formula & symmetry & case & method & remark & result \\
\hline
CaAl2Ge2 & P-3m1 & Al migration by the interstitial mechanism, path: the easiest & r2SCAN on a learned potential's paths & - & migration energy 0.72 eV \\
Hf3O3N2 & #63 & V_O defect, site 8f at 0 0.04 0.12 & r2SCAN with HSE06 band edges & further charges may be stable & ε(0/−1) − E_v 4.21 eV; ε(−1/−2) − E_v 4.52 eV \\
CoSb2O4(210) & #84 & terminated by a half layer of Co over SbO2 & r2SCAN+U & - & surface energy σ 0.52 J m-2 \\
WNi8(110) & #139 & - & RPBE & - & E_ad of O using RPBE 0.064 eV \\
Ba3RhPd & #11 & - & DFT-r2SCAN & - & electron occupation of the 5p subshell per barium atom 6.0; normalized first moment of the occupied Ba 5p projected density of states about E_F -14.23 eV; electron occupation of the 4d subshell per rhodium atom 8.7; normalized first moment of the occupied Rh 4d projected density of states about E_F -2.18 eV; electron occupation of the 4d subshell per palladium atom 9.7; normalized first moment of the occupied Pd 4d projected density of states about E_F -2.63 eV \\
tetragonal SrCuO2 & - & -0.75% uniaxial strain along [001] & DFT-HSE06 & - & volume per atom 13.1 Å^3/atom \\
YAgO2 & #166 & - & DFT-r2SCAN & - & volume per atom 16.5 Å^3/atom \\
Tl2CuUBr8 & #10 & - & r2SCAN+U & - & electron effective mass 2.20 m₀ \\